Computed values

Calculations on Ta2MnFe3 in P63/mmc with r²SCAN yield a crystallographic density Dx of 12.01 g cm⁻³, a decomposition energy ΔEd (compound minus competing phases) of 28 meV/atom, an E_coh of 5.58 eV/atom and an electronic DOS g(EF) of 0.77 per eV per atom.

With EV93, we obtain for KGaBr6 in P1 (remark: doubtful) a hole effective mass (harmonic mean over directions) of 3.305 m_e.

Calculations on rhombohedral RbNaLiP in R3m with r2SCAN+rVV10 yield a ΔE_hull of 58 meV/atom, an E_coh of 2.26 eV/atom and a crystallographic density Dx of 2.16 g cm⁻³.

Calculations on suolunite (Ca2Si2O5(OH)2·H2O) in Fdd2 with r²SCAN yield a static relative permittivity of 7.5.

With HSE, we obtain for Li at the Pd position (Li_Pd) (site 5 of 7) in orthorhombic Pd13Ag3 in Amm2 (sublattice concentration 1/26) (remark: doubtful: it includes the strain energy of another functional's geometry) a substitutional energy of -1.17 eV.

With r²SCAN, we obtain for Ga3AlP4 in P-43m a Raman shift of the strongest line of 353 cm^-1, an area fraction of the most intense Raman line in per cent of 72, a Raman efficiency (strongest line) of 520 ×10⁻⁹ per cm per sr, a spectrally integrated Raman efficiency (all bands) of 720 ×10⁻⁹ per cm per sr and an average ion-clamped dielectric constant of 8.84.

With r2SCAN+rVV10, we obtain for non-crystalline Al0.5Si0.5O0.7N0.7 (remark: a learned potential made the glass) a harmonic cV at 100 K of 0.201 J/g·K, a harmonic cV at 150 K of 0.362 J/g·K, a harmonic cV at 200 K of 0.509 J/g·K, a harmonic cV at 250 K of 0.633 J/g·K, a harmonic cV at 300 K of 0.737 J/g·K and a harmonic cV at 400 K of 0.887 J/g·K.

Calculations on tetragonal MgIr4Ga3 in P4/mmm with r²SCAN yield a density of electronic states at εF of 0.14 per eV per atom.